Simulation summary

Q: What does r²SCAN give for β-Pt₂Si?
A: The total spin moment per formula unit is 0.00 μB.

Q: What does r²SCAN give for rutile MoO2 in P42/mnm?
A: The total spin moment per formula unit is 2.00 μB.

Q: What does PBEsol give for RuNi2Cu in R3m (remark: doubtful; another spin order may be lower)?
A: The total spin moment per formula unit is 0.52 μB.

Task: estimate the LDA result for hexagonal UCuGa in P6̄2m, No. 189 (remark: another spin order may be lower).
Answer: total spin moment per formula unit 2.36 μB

Task: estimate the r2SCAN+rVV10 result for rhombohedral CsSbCl₆ in R3̄m, No. 166.
Answer: total spin moment per formula unit 0.00 μB

Task: estimate the r²SCAN result for Cr4SiS8 in F-43m.
Answer: total spin moment per formula unit 0.00 μB

Task: estimate the r2SCAN+U result for SnV4O12 in C2.
Answer: total spin moment per formula unit 0.00 μB

Q: What does r²SCAN give for orthorhombic Na₂SrSnS₄ in Fmm2, No. 42?
A: The total spin moment per formula unit is 0.00 μB.

Q: What does AM05+SOC give for monoclinic FeAuBi₄ in P2/m, No. 10 (remark: another spin order may be lower)?
A: The total spin moment per formula unit is 1.46 μB.

Task: estimate the r2SCAN+rVV10 result for C12H11BNF3 in P1.
Answer: total spin moment per formula unit 0.00 μB

Q: What does r2SCANh give for triclinic Fe₆AlMoP₈Se₈ in P1, No. 1?
A: The total spin moment per formula unit is 1.00 μB.

Q: What does r²SCAN give for cubic SrLa₂O₄ in Fd3̄m, No. 227?
A: The total spin moment per formula unit is 0.00 μB.